First-principles data

formula	space group	method	result
BaYAgF6	P-31c	r²SCAN	cell volume (18 atoms) 348.7 Å³; volume per atom 19.37 Å³
Ag7Ga	Fmmm	HSE	unit cell volume (32 atoms) 559.0 Å³